First-principles data

- NaBeAs (P6₃/mmc): PET-MAD-S 1.6+D3(BJ) (machine-learned potential) unit-cell volume (6 atoms) 108.7 Å³, volume per atom 18.11 Å³
- Cd₂Ge₂As₃N (C2): DFT (r2SCAN) cell volume V 345.6 Å³, number of formula units Z 2, volume per atom 21.60 Å³
- Ti2VSi2 (P4/mbm): HISS unit cell volume (10 atoms) 140.7 Å³
- PtAl₄Si (P4/mmm): PET-OMat-S (machine-learned potential) unit cell volume (6 atoms) 106.0 Å³
- Sr7Pb2Ta2N6 (C2/c): r2SCAN+rVV10 unit cell volume 1724 Å³, number of formula units Z 4, volume per atom 25.35 Å³
- Cs2EuH4 (I4/mmm): r2SCAN+rVV10 unit-cell volume (14 atoms) 345.7 Å³, volume per atom 24.69 Å³
- GeSe2 (Fdd2): DFT (LDA) unit cell volume 1958 Å³, number of formula units Z 24
- HfTaC₂ (P4/mmm): DFT (r2SCAN) unit cell volume (Z = 1) 46.84 Å³
- YSe2F (Cmcm): r2SCAN+rVV10 unit-cell volume 335.7 Å³, number of atoms in the cell 16, volume per atom 20.98 Å³
- GaGeSb (P-3m1): r2SCAN+SOC unit cell volume 162.0 Å³, number of atoms in the cell 6
- Mg₂Cd₂HgSeTe₄ (Cm): DFT (r2SCAN) unit cell volume 666.5 Å³, number of formula units Z 2
- RuPt3 (Pm-3m): PET-OMat-S (machine-learned potential) volume of the conventional unit cell (4 atoms) 60.64 Å³